First-principles data

r2SCAN + spin-orbit coupling run on Zn3Ni4Mn2 (space group P-3m1) finished: spin magnetisation = 0.99 T
r2SCAN + spin-orbit coupling run on Ga2Pd8Ni (space group C2/m) finished: spin magnetisation = 0.09 T
r2SCAN + spin-orbit coupling run on Co2SrAsP (space group I4mm) finished: spin magnetisation = 0.16 T
r2SCAN + spin-orbit coupling run on NiMn2V3 (space group P4/mmm) finished: spin magnetisation = 0.27 T
r2SCAN + spin-orbit coupling run on PtIrFeV (space group Pmmm) finished: spin magnetisation = 0.36 T
r2SCAN + spin-orbit coupling run on Fe9Nb2Zr (space group R-3m) finished: spin magnetisation = 1.32 T
r2SCAN + spin-orbit coupling run on Rh2Co2Fe3 (space group R-3m) finished: spin magnetisation = 2.02 T
r2SCAN + spin-orbit coupling run on PdRh4Ni (space group P4/mmm) finished: spin magnetisation = 0.48 T
r2SCAN + spin-orbit coupling run on Mn2NiPd9 (space group P4/mmm) finished: spin magnetisation = 0.80 T
r2SCAN + spin-orbit coupling run on Sc6Co5Ga (space group Immm) finished: spin magnetisation = 0.17 T
r2SCAN + spin-orbit coupling run on C6H18Mn2O16 (space group P-1) finished: spin magnetisation = 0.32 T
r2SCAN + spin-orbit coupling run on In5Co2Mg (space group P4_2/m) finished: spin magnetisation = 0.07 T
r2SCAN + spin-orbit coupling run on RhCo5Zr6 (space group Cmmm) finished: spin magnetisation = 0.33 T
r2SCAN + spin-orbit coupling run on Co3TiSc2 (space group Cmmm) finished: spin magnetisation = 0.17 T